Simulation summary

We ran r2SCAN meta-GGA on Zr2TaVGe2 [Immm] and found that its density is 8.758 g/cm³, its mean distance to the nearest neighbour is 2.703 Å, its lattice constant a is 3.690 Å, its lattice constant b is 3.898 Å, its lattice constant c is 14.75 Å and its mean distance from the Zr site to its 5 nearest neighbours is 2.784 Å.